First-principles data

1. VMoN (space group P31m): HISS calculated band gap Eg 0.00 eV
2. WMo4 (space group C2/m, #12): LDA calculated band gap Eg 0.00 eV
3. Zr2Ir2BiAs (space group Pm, #6): HSE06 calculated band gap Eg 0.84 eV
4. Cs2OsCl6 (space group Fm-3m): HSE06 calculated band gap Eg 1.58 eV
5. Sr4Zr3TiO12 (space group P-1, #2): HSE06 calculated band gap Eg 4.24 eV
6. Cs2Pa3UO12 (space group R-3m, #166): HSE06 calculated band gap Eg 0.00 eV
7. Rb6Br5F (space group C2/m): HSE06 calculated band gap Eg 5.46 eV
8. C7H12AgBrN2O7S (space group P-1, #2): HSE06 calculated band gap Eg 3.64 eV
9. URh2Ge2 (space group I4/mmm, #139): HISS calculated band gap Eg 0.00 eV; vs measured: URh2Ge2 (phase not stated): band gap 0 eV (a metal, no gap)
10. AgCu2PS4 (space group Pmn21): DD-r²SCANH with spin-orbit coupling calculated band gap Eg 2.48 eV
11. Sn2TiPbO6 (space group P4mm, #99): mBJ calculated band gap Eg 1.39 eV
12. CaAl2Sb (space group P4/mmm, #123), fixed CaIn2Sb cell: HSE06 calculated band gap Eg 0.00 eV
13. NaFeP2O8 (space group P-1): r²SCAN+U calculated band gap Eg 2.76 eV
14. GdBe2B4O8(BO3) (space group Pna2_1, #33): HSE06 calculated band gap Eg 7.05 eV
15. FeO(O2)(SO4) (space group P-1, #2): HSE06 calculated band gap Eg 0.00 eV
16. MnBC5O5Cl2 (space group Fdd2): r²SCAN+U+rVV10 calculated band gap Eg 4.12 eV
17. Ca4Pd3PtZn2 (space group C2, #5): AM05 calculated band gap Eg 0.00 eV
18. Cs2ThBr8 (space group C2/m, #12): HSE06 calculated band gap Eg 3.25 eV
19. Ag2GeP2 (space group I-42d): r2SCAN calculated band gap Eg 0.00 eV
20. CaMg30NiO32 (space group P4/mmm, #123): HSE06 calculated band gap Eg 5.32 eV
21. Mn2HfSe4 (space group P4122): HSE06 calculated band gap Eg 1.11 eV
22. Cu2HgGeTeSe3 (space group Cm, #8): HSE06 calculated band gap Eg 0.46 eV
23. In5N2As3 (space group R3m): r2SCAN calculated band gap Eg 0.00 eV
24. C22H14N2O2S (space group C2/c, #15), +1.6% biaxial strain parallel to (100), zero out-of-plane strain: HSE06+D3(BJ) calculated band gap Eg 2.47 eV